Computed values

The (001) surface of Sr2SnO4 (P42/ncm) was studied in DD-RSH-CAM, as a correction to r2SCAN, where its depth of the DD-RSH-CAM conduction band minimum below the vacuum level equals 0.13 eV and its ionisation energy of the most stable surface (DD-RSH-CAM) equals 6.33 eV.